r²SCAN+DMFT at 600 K with a fixed double counting gives Fe3 Hf1 Nb1 Rh1 (P6$_3$mc) a share of the density of states projected onto magnetic ions at the poorer gap edge in dynamical mean-field theory (0 if there is no gap or a wide band sets it) of 0.00 %.